Simulation summary

| crystal | space group | case | functional | remark | result |
|---|---|---|---|---|---|
| ScSb0.5As0.5 | Fm-3m | random alloy | r2SCAN+rVV10 | - | volume 23 Å³/atom |
| Al5N2As2Sb | R3m, #160 | on the lattice of Ga5N2As2Sb | r2SCAN+SOC | - | theoretical band gap 0.0 eV |
| Cs2GeOSeS | C2/m, #12 | - | r2SCAN+rVV10 | - | Ge-site Vzz 9.34 ×10²¹ V/m²; EFG asymmetry parameter η at the Ge site 0.38; magnitude of CQ(Ge) 44.3 MHz; highest-frequency Ge NQR line 7.29 MHz; O-site Vzz -9.36 ×10²¹ V/m²; EFG asymmetry parameter η at the O site 0.90 |
| LuPdGa2 | Cmcm, #63 | - | r2SCAN | - | bulk modulus B0 114 GPa |
| CsLuCdTe3 | Cmcm, #63 | - | MACE-MPA-0 (machine-learned potential) | - | E_form -1.1 eV/atom |
| SrLa2MgN | P4/mmm | - | r2SCAN+rVV10 | - | magnitude of CQ(La) 164 MHz; highest-frequency La NQR line 35.0 MHz; Mg-site Vzz -0.41 ×10²¹ V/m²; EFG asymmetry parameter η at the Mg site 0.00; magnitude of CQ(Mg) 1.99 MHz; highest-frequency Mg NQR line 0.596 MHz |
| OsGa3 | P4_2/mnm, #136 | V(Ga) defect, site 4c at 0 0.5 0, in the growth that favours it most | r2SCAN with HSE06 band edges | - | formation energy (charge -3, Fermi level at VBM) 4.65 eV |
| SrAl2O(BO3)2 | R-3c, #167 | valence-band holes | HSE06 + SOC | The holes are so heavy that they may hop rather than move in bands, which the calculation assumes | thermopower at 900 K for a doping level of 1e+18 cm⁻³ 856 μV K⁻¹; thermopower at 900 K for a doping level of 1e+19 cm⁻³ 658 μV K⁻¹; thermopower at 900 K for a doping level of 1e+20 cm⁻³ 459 μV K⁻¹; thermopower at 900 K for a doping level of 1e+21 cm⁻³ 258 μV K⁻¹ |
| La2O2(SeO3) | Pc, #7 | - | r2SCAN | - | static dielectric constant 15 |
| Cs2RuCl6 | Fm-3m, #225 | (110) facet, 14.3 Å film | AM05 | - | largest atomic spin magnetic moment 1.388 μB |
| LuFe4B | P6/mmm, #191 | - | r2SCAN | - | shear modulus μ 92 GPa; modulus of elasticity 232 GPa |
| Sr3Ga4O9 | P-1 | Li on Sr's site, site 2i at 0.06 0.05 0.19 | HSE06 | - | zero-phonon line for electron capture in charge state 0 3.51 eV; Franck–Condon shift for electron capture at charge 0 1.28 eV; average vibrational quantum for electron capture by a centre of charge 0 49 meV; lower bound on the Huang–Rhys factor S for electron capture in charge state 0 26.1; classical ΔEb for nonradiative electron capture at charge 0 0.97 eV; photoluminescence peak energy for radiative recombination of a conduction-band electron with the defect in charge state 0 2.23 eV |
| Fe2TiSb | Fm-3m, #225 | - | r2SCAN | - | density of states at the Fermi level 0.29 per eV per atom |
| Li2CePmSe4 | P2/m, #10 | - | r2SCAN | 4f levels left out | theoretical smallest direct band-gap energy Eg,dir 0.74 eV |
| CoNi3Cu2Al6 | Amm2, #38 | Cu(Ni)^{×} defect (site 1 of 3), 24-atom cell | PBEsol | doubtful: the result may have an error that comes from the set-up or the analysis | average nearest-neighbor outward relaxation at the defect site 0.017 angstrom |
| Ta3Mo | Immm, #71 | - | r2SCAN | - | Mo-site Vzz -2.16 ×10²¹ V/m²; EFG asymmetry parameter η at the Mo site 0.67; magnitude of CQ(Mo) 1.15 MHz; highest-frequency Mo NQR line 0.322 MHz |
| La3Ni4 | Cmcm | - | r2SCAN+DMFT at 600 K with a fixed double counting, paramagnetic | - | DMFT-calculated electronic gap of the paramagnet 0.0 eV; correlation-induced mass enhancement calculated with DMFT 1.20; DMFT Sommerfeld coefficient Cel/T per formula unit 12.3 mJ/(mol K²); largest equal-time local moment ⟨m_z²⟩^(1/2) from dynamical mean-field theory (DMFT) 1.00 μB; maximum persistent local moment μ_loc (one Cartesian component, paramagnetic DMFT) 0.10 μB |
| PuBi | Fm-3m | - | r2SCAN+rVV10 | - | Pu 6d partial density of states at the Fermi level per eV per Pu atom 0.088; Pu 5f partial density of states at the Fermi level per eV per Pu atom 0.88; Bi 6s partial density of states at the Fermi level per eV per Bi atom 0.001; Bi 6p partial density of states at the Fermi level per eV per Bi atom 0.028 |
| TaW | Cmme | - | r2SCAN | - | DOS at the Fermi level (SOC included) 0.72 per eV per atom; atomization energy per atom with SOC 7.60 eV/atom |
| PtTlPb | P4/mbm, #127 | - | r2SCAN+rVV10 | - | crystal density 14.83 g/cc; ΔE vs. competing phases 60 meV atom⁻¹; cohesive energy of the solid 3.99 eV/atom; electronic density of states at the Fermi level N(EF) 0.45 per eV per atom |
| ferroelectric orthorhombic HfO2 | - | Li(i) defect | HSE06 | further charges may be stable | luminescence band width at 300 K for capture of a hole by the defect with charge 0 0.72 eV |
| Hg2TcF6 | P-1, #2 | - | r2SCAN shifted to the HSE06 gap | - | long-wavelength refractive index 1.86; high-frequency dielectric constant 3.45; RI at 589 nm 1.92; birefringence in the long-wavelength limit 0.291; refractive-index anisotropy at 589 nm 0.362; V-number 17 |
| Te2O5 | P21 | - | r2SCAN + SOC | - | valence-band spin-splitting energy 5 meV; energy separation of the spin-split conduction bands 9 meV; spin-splitting coefficient α for conduction electrons 0.11 eV Å |
| LaPd2Ga | Pnma | - | r2SCAN | - | Drude plasma frequency 2.77 eV; RMS Fermi velocity 3.54 ×10⁵ m/s; product of resistivity and mean free path 24.4 ×10⁻¹⁶ Ω m²; lowest plasma frequency ωp 2.56 eV; ħω_p (max) 3.14 eV; figure of merit ρλ along the optimal transport axis 19.6 ×10⁻¹⁶ Ω m² |
| Sc5GeS4 | I4/m, #87 | - | r2SCAN+rVV10 | - | shear modulus μ 65 GPa; modulus of elasticity 161 GPa |
| CmSi2 | I4_1/amd, #141 | - | r2SCAN | - | total magnetic moment per atom 2.2 Bohr magnetons per atom |
| Sr2H4Se3S | Cm, #8 | - | r2SCAN+D3(BJ) | - | theoretical band gap 3.4 eV |
| YSc3Pd2 | Pmc2_1, #26 | - | r2SCAN | - | ρ × λ (worst axis) 37.4 ×10⁻¹⁶ Ω m² |
| C4H14N2O7S2Zn | P-1, #2 | - | HSE06 | - | theoretical smallest direct band-gap energy Eg,dir 6.30 eV; theoretical fundamental gap including spin–orbit effects 6.25 eV |
| Ba3MnVO8 | R-3m, #166 | random solid solution | r2SCAN+U | - | energy of mixing 0.2 meV atom⁻¹; solid-solution interaction parameter W 0.004 eV per shared site; net spin magnetic moment per atom 0.00 Bohr magnetons per atom; crystal density 5.24 g/cc; departure of the cell volume from Vegard's law (positive if larger) 0.0 % |
| ThOs4Sb12 | Im-3, #204 | - | r2SCAN | - | shear modulus μ 72 GPa; modulus of elasticity 179 GPa |
| HfZr2NiPd3As4 | Pm | - | r2SCAN | - | shear modulus μ 58.2 GPa; modulus of elasticity 153 GPa; Poisson coefficient 0.31; crystal density 8.86 g/cc; K 135 GPa; elastic anisotropy (universal index) 0.19 |